r²SCAN gives TiPd12Sb3 in P4/mmm a unit cell volume of 254.1 Å³ and a number of atoms in the cell of 16.
r²SCAN gives Ba3MgAg2 in P4/mmm a volume of the conventional unit cell (Z = 1) of 219.3 Å³.
r²SCAN gives La3Cu in Imm2 a unit cell volume (8 atoms) of 242.1 Å³.
GGA-PBEsol predicts that Ni3InGa2 in P212121 has a cell volume V of 318.7 Å³ and a number of formula units Z of 4.
PET-MAD-S 1.6 (machine-learned potential) predicts that Sr2MgSn in Fm-3m has a cell volume (Z = 4) of 538.7 Å³ and a volume per atom of 33.67 Å³.
EAM (force field) predicts that A15 Ta3Au has a cell volume of 151.6 Å³, a number of atoms in the cell of 8 and a volume per atom of 18.95 Å³.
optPBE-vdW predicts that HfCr2SiC4 in P3m1 has a volume of the unit cell (8 atoms) of 94.31 Å³ and a volume per atom of 11.79 Å³.
r²SCAN gives CaTiPd4P4 in C2/m a volume of the unit cell (Z = 2) of 318.6 Å³ and a volume per atom of 15.93 Å³.
r²SCAN predicts that Sc2TaNbGe2 in P-4m2 has a unit cell volume of 113.7 Å³ and a number of atoms in the cell of 6.
r²SCAN gives NaGaCl3Br in Cm a unit cell volume of 718.6 Å³, a number of formula units Z of 4 and a volume per atom of 29.94 Å³.
r²SCAN gives GaMoO2 in P-6m2 a unit cell volume of 59.68 Å³ and a number of formula units Z of 1.
r2SCAN+D3(BJ) gives Y3SbSe2 in Immm a cell volume V (Z = 2) of 306.1 Å³ and a volume per atom of 25.51 Å³.
GGA-PBEsol gives PtCo3Si4 in Amm2 a unit cell volume of 188.0 Å³ and a number of formula units Z of 2.
GGA-PBEsol predicts that Cu2TiSeTe2 in Cmc21 has a conventional cell volume (24 atoms) of 489.4 Å³.
r²SCAN gives MgHgPb2P4 in I-4 a unit cell volume of 427.2 Å³ and a number of formula units Z of 2.
r²SCAN gives ZnAuF5 in P-1 a volume of the conventional unit cell of 97.44 Å³ and a number of atoms in the cell of 7.